First-principles data

We ran r2SCAN+rVV10 on SbCr2AlO6 (R3) and found that its largest local magnetic moment (spin contribution) is 2.586 Bohr magnetons. We ran PBEsol+SOC on CsCuF3 (P4/mbm) and found that its largest local magnetic moment (spin contribution) is 0.145 Bohr magnetons and its magnitude of the largest atomic orbital magnetic moment is 0.014 Bohr magnetons. In the lab, unstrained Fe (fcc, Fm-3m) shows an ordered moment of 0.7 μB (for Fe, metastable fcc phase). When A15 iron (Pm-3n) (biaxially strained by +1.2% in the (001) plane) is calculated with PBEsol+SOC (remark: doubtful: the result may owe much to the strain of another method's geometry), the largest local magnetic moment (spin contribution) is 2.403 Bohr magnetons. As measured, unstrained U3Sb4 (Th3P4 type, I-43d) has an ordered moment of 2.36 μB (for U, U5-6 sites, net moment along [001]). When Th3P4-type U3Sb4 (biaxially strained by +2.4% in the (111) plane) is calculated with MS1, the largest local magnetic moment (spin contribution) is 2.207 Bohr magnetons. We ran HSE on GdSeO3Cl (Pnma) and found that its largest local magnetic moment (spin contribution) is 6.920 Bohr magnetons. When Ba2ZrMnO6 (Fm-3m) is calculated with WC (remark: not the ground state), the largest local magnetic moment (spin contribution) is 2.598 Bohr magnetons. When ErAgTe2 (P-42_1m) (pressure: 4 GPa) is calculated with r²SCAN, the largest local magnetic moment (spin contribution) is 2.909 Bohr magnetons. We ran HISS on alpha-oxygen (O) (uniaxially strained by -1% along [010]) and found that its largest local magnetic moment (spin contribution) is 0.661 Bohr magnetons. We ran HSE on the (001) surface plane of copper(II) tantalate (CuTa2O6) (P-1) (17.8 Å slab) (remark: not the ground state) and found that its largest local magnetic moment (spin contribution) is 0.781 Bohr magnetons. When Cs_Ba (7-fold site) in Ba3VO6 (Cmc2_1) (doped with 16.7% cesium) is calculated with r²SCAN (remark: doubtful), the largest local magnetic moment (spin contribution) is 0.713 Bohr magnetons. When CuCdHgAs2O8 (P1) is calculated with PBEsol+U, the largest local magnetic moment (spin contribution) is 0.665 Bohr magnetons. When TlUF6 (R-3) is calculated with DFT-LDA, the largest local magnetic moment (spin contribution) is 0.930 Bohr magnetons. We ran DFT-LDA on MgZn2CoF8 (P-1) and found that its largest local magnetic moment (spin contribution) is 2.603 Bohr magnetons. When Cl_O (3-fold site) in strontium pyrotantalate (Sr2Ta2O7) (C2/m) (1 in every 21 substituted) is calculated with vdW-DF-cx (remark: doubtful: differences from other cells or methods may come from unequal k-meshes, smearings or other settings), the largest local magnetic moment (spin contribution) is 0.656 Bohr magnetons. When brannerite-type UTi2O6 is calculated with PBEsol+U, the largest local magnetic moment (spin contribution) is 1.623 Bohr magnetons. We ran r2SCAN+rVV10 on manganese(II) selenide (MnSe) (P-3m1) (biaxially strained by +1% in the (0001) plane) and found that its largest local magnetic moment (spin contribution) is 4.302 Bohr magnetons, its median energy of optical transitions is 5.258 eV, its strain energy Es is 1.723 meV/atom and its average in-plane stress (tensile positive) is 1.066 GPa. When a SrNiTeO6(11-20) slab (P312) (5.0 Å slab) is calculated with HSE, the largest local magnetic moment (spin contribution) is 0.894 Bohr magnetons. When Mn6S4SeTe (Cm) is calculated with HSE (remark: not the ground state), the largest local magnetic moment (spin contribution) is 4.580 Bohr magnetons. We ran r²SCAN on cesium manganese trichloride (CsMnCl3) (Pm-3m) (biaxially strained by +3% in the (001) plane) and found that its largest local magnetic moment (spin contribution) is 4.373 Bohr magnetons. We ran HISS on Sr2K2NiO2Te2 (I4/mmm) (remark: not the ground state) and found that its largest local magnetic moment (spin contribution) is 1.781 Bohr magnetons. When samarium dihydride (SmH2) (Fm-3m) is calculated with HSE12, the largest local magnetic moment (spin contribution) is 5.606 Bohr magnetons. We ran GGA-PBEsol on HfVF6 (Fm-3m) and found that its largest local magnetic moment (spin contribution) is 2.314 Bohr magnetons. We ran N12-SX on Y3TiN (Pm-3m) (remark: doubtful) and found that its largest local magnetic moment (spin contribution) is 1.541 Bohr magnetons. We ran HSE on K4NiO4 (C2/m) (antiferromagnetic order between adjacent (010) planes) and found that its largest local magnetic moment (spin contribution) is 1.019 Bohr magnetons. We ran r²SCAN on NiAsO2 (P1) (ferromagnetically ordered) and found that its largest local magnetic moment (spin contribution) is 1.617 Bohr magnetons. We ran r²SCAN on Rb4IrO4 (I4/m) (remark: not the ground state) and found that its largest local magnetic moment (spin contribution) is 1.366 Bohr magnetons. We ran r²SCAN on MnTiF6 (P-1) (-3% biaxial strain in the (010) plane, other dimensions held) and found that its largest local magnetic moment (spin contribution) is 4.359 Bohr magnetons, its strain energy Es is 6.249 meV/atom and its average in-plane stress (tensile positive) is -2.659 GPa.